At the r²SCAN level, a statistically disordered mixed crystal of CaZr₀.₇₅Rh₀.₂₅O₃ [No. 62] shows an E_mix of 13.7 meV atom⁻¹, a solid-solution interaction parameter W of 0.366 eV per shared site, a net spin magnetization of 0.05 μB per atom, a crystallographic density Dx of 4.84 g/cc and a unit-cell volume increase over the Vegard value of 0.1 %. At the r²SCAN level, SrAuAl6 [P4/mmm] shows an incompressibility of 76 GPa. At the rev-vdW-DF2 level, FeO₄Si₄ [No. 65] shows a total magnetic moment per atom of 0.2 μB per atom. At the r²SCAN level, Y2Ni4Ge3P [P4mm] shows a real part of the relative permittivity at 633 nm of 2.0 and an imaginary part of the relative permittivity at 633 nm of 12.